First-principles data

According to r²SCAN+SOC, triclinic AgBiP2S6 (P-1) (remark: The undoped crystal's own electrons and holes change the coefficient by 10 μV/K or more up to 10¹⁸ per cm³ at 900 K, and the second set's often at heavier doping and lower temperature too. Those values hang on the gap, and on giving electrons and holes the same relaxation time. r2SCAN usually makes a gap too narrow. HSE06 gives these bands a gap of 1.56 eV) has a undoped carriers of each sign (600 K) of 5e+15 per cm³ and a undoped carriers of each sign (900 K) of 3.1e+17 per cm³.
At the DFT-PBEsol level, tetragonal Nb2Co5NiAl4 (I4/mmm) (remark: without LO-TO splitting) shows a highest zone-center phonon frequency of 401 cm⁻¹.
At the r²SCAN+rVV10 and r²SCAN level, orthorhombic K2AuP (Cmcm) shows a strongest infrared line of 256 cm-1, a strongest infrared line's intensity of 219 km/mol, a total infrared intensity of 695 km/mol and a highest polar longitudinal frequency of 322 cm-1.
According to r²SCAN+U, ZnFe2AsO4 (C2/c) has a states at the Fermi level per eV per atom of its element (Zn 3d) of 0.00, a states at the Fermi level per eV per atom of its element (Fe 3d) of 0.004, a states at the Fermi level per eV per atom of its element (As 4s) of 0.018, a states at the Fermi level per eV per atom of its element (As 4p) of 0.14 and a states at the Fermi level per eV per atom of its element (O 2p) of 0.011.
At the DFT-HSE06 level, Ta substituting for In in InSiTe3 (P-31m) (1 in 6) shows a calculated widest gap near the Fermi level of 0.532 eV and a calculated gap between filled and empty levels of 0.000 eV.
At the r²SCAN+rVV10 level, K2HgSnTe4 (I-42m) shows an electrons per atom (filled shells, K 3p) of 6.0, a band centre from the valence band top (filled shells, K 3p) of -13.79 eV, an electrons per atom (filled shells, Hg 5d) of 10, a band centre from the valence band top (filled shells, Hg 5d) of -6.38 eV, an electrons per atom (filled shells, Sn 5s) of 1.4 and a band centre from the valence band top (filled shells, Sn 5s) of -7.56 eV.
According to DFT-r2SCAN, monoclinic RbLiSO4 (lithium rubidium sulfate) (P21/c) has a hole mass (along b) of 11 m_e, a hole mass (at 27° from the normal to the bc plane) of 13 m_e and a hole mass (at 8° from [10−1]) of 37 m_e.
At the DFT-r2SCAN level, orthorhombic Ca2RhCu2 (Immm) shows a field gradient Vzz (Cu) of 5.99 ×10²¹ V/m², a field gradient's asymmetry (Cu) of 0.09, a quadrupole coupling size (Cu) of 31.9 MHz and a highest NQR line (Cu) of 15.9 MHz.
At the DFT-r2SCAN level, tetragonal Mg2Ge (magnesium germanide) (P4/nmm) shows a states at the Fermi level per eV per atom of its element (Ge 4s) of 0.015 and a states at the Fermi level per eV per atom of its element (Ge 4p) of 0.55.
At the r²SCAN+rVV10 level, monoclinic Ca2PbHgCl8 (P2/m) shows a hole mass (at 6° from [10−1]) of 0.76 m_e, a hole mass (along b) of 2.6 m_e and a hole mass (at 8° from [101]) of 5.6 m_e.
According to SOGGA, rhombohedral Ca3ZnV2O8 (R-3m) (remark: doubtful: the cell and its end members may not have kept one structure) has an energy of mixing from Ca2VO4 and Zn2VO4 in the Fd-3m structure of 9.411 meV/atom.
At the GW (G0W0 from r²SCAN) level, half-Heusler HfRhSb shows a calculated least direct gap of 2.05 eV, a quasiparticle weight at valence top of 0.78, a quasiparticle weight at conduction bottom of 0.76 and a calculated least direct gap with spin-orbit coupling of 2.03 eV.
According to DFT-PBEsol, trigonal BaCd2N2 (P-3m1) (remark: without LO-TO splitting) has a highest zone-center phonon frequency of 358 cm⁻¹.
At the r²SCAN shifted to the HSE06 gap level, monoclinic Rb3BaBi(P2O7)2 (P21) shows a refractive index at 589 nm (at 31° from c) of 1.65, a refractive index at 589 nm (along b) of 1.65 and a refractive index at 589 nm (at 48° from a) of 1.67.
At the BLYP level, orthorhombic CaHfN2 (Pmmn) shows a formation energy of -1.78 eV per atom.
At the r²SCAN+rVV10 level, rhombohedral SrTcCl6 (R-3) shows a volume of 26.1 Å³ per atom.
At the r²SCAN+SOC level, orthorhombic Ca2NiCoN2 (Pmmm) shows a magnetic anisotropy constant of 1.02 MJ/m³ and a magnetic anisotropy energy of 0.28 meV per magnetic atom.
At the DFT-r2SCAN level, orthorhombic ScZn2Ge2 (Cmcm) shows an electrons per atom (filled shells, Ge 4p) of 3.0 and a band centre from the Fermi level (filled shells, Ge 4p) of -3.19 eV.
According to r²SCAN+rVV10, monoclinic Sb2AsSe2 (C2/m) (temperature: 300 K) has a median speed (heat carriers along the best direction) of 1.5 km/s and a median lifetime (heat carriers along the best direction) of 9.9 ps.
According to DFT-r2SCAN, monoclinic RbK2YF6 (P21/c) has an electron density of states mass of 0.58 m_e, an effective density of conduction states at 300 K of 1.1e+19 per cm³, a distance to the next conduction band of 1.58 eV, a hole mass of 21 m_e, a hole density of states mass of 21 m_e and an effective density of valence states at 300 K of 2.4e+21 per cm³.
According to DFT-r2SCAN, orthorhombic SrCa2Al4 (Immm) has a colour CIELAB (L*) of 81, a colour CIELAB (a*) of 3, a colour CIELAB (b*) of 9 and a colour CIELAB (C*) of 10.
At the r²SCAN+U level, monoclinic Mn3SnO6 (Pc) shows an energy above hull of 87 meV/atom, a density of 5.77 g/cm³ and a formation energy with spin-orbit coupling of -1.944 eV/atom.
At the DFT-HSE06 level, tetragonal Ca2HfTiO6 (I4/m) shows a calculated band gap of 4.61 eV.
At the DFT-r2SCAN level, hexagonal K2AgCuTe2 (P-6m2) shows a mean electron effective mass of 0.12 electron masses.